Simulation summary

Formula  Space group  Theory  Result
MgZrF6 (magnesium fluorozirconate)  Fm-3m, no. 225  DFT (PBEsol)  unit cell volume 510.0 Å³; number of formula units Z 4
In3PO4  P63, no. 173  r²SCAN+rVV10  unit cell volume (Z = 2) 275.8 Å³
Sn2Pb6Se5TeS2  Pm  DFT (PBEsol)  unit cell volume (16 atoms) 447.5 Å³
ordered Ta0.5Nb0.5WSe4  Cmmm, no. 65  PET-OMAD-S (machine-learned potential)  unit cell volume 523.2 Å³; number of atoms in the cell 24
strontium magnesium gold silicide SrMgAu2Si2  P-3m1, no. 164  DFT (r2SCAN)  unit cell volume 122.0 Å³; number of atoms in the cell 6
aluminum vanadium oxide AlV2O4  Fd-3m, no. 227  DFT (r2SCAN)  unit cell volume 560.6 Å³; number of formula units Z 8
potassium barium tantalum oxide K3Ba2TaO6  C2/m, no. 12  r²SCAN+rVV10  unit cell volume (Z = 2) 423.6 Å³; volume per atom 17.65 Å³
intermetallic Sr2PdCu  R3m, no. 160  DFT (r2SCAN)  unit cell volume (hexagonal axes) 387.8 Å³; number of formula units Z 3
TaPO5  C2/c  DFT (PBE)  unit cell volume (28 atoms) 366.5 Å³
RhIrNi2Al4  Pmm2  MACE-MPA-0 (machine-learned potential)  unit cell volume 103.2 Å³; number of atoms in the cell 8
intermetallic Ti2Cd  I4/mmm, no. 139  MACE-MPA-0 (machine-learned potential)  unit cell volume 109.9 Å³; number of atoms in the cell 6
manganese gold telluride Mn2AuTe6  Pbca, no. 61  DFT (r2SCAN)  unit cell volume (36 atoms) 998.3 Å³
PdAsSe  Pca21  DFT (r2SCAN)  unit cell volume (Z = 4) 231.8 Å³
Y4Se3S  Pm-3m, no. 221  r²SCAN+rVV10  unit cell volume 184.0 Å³; number of formula units Z 1
calcium lead magnesium telluride CaPbMgTe3  P3m1, no. 156  DFT (r2SCAN)  unit cell volume (6 atoms) 187.3 Å³; volume per atom 31.22 Å³
ordered In0.5Ga0.25Al0.25Sb  I-4, no. 82  DFT (r2SCAN)  unit cell volume 511.9 Å³; number of atoms in the cell 16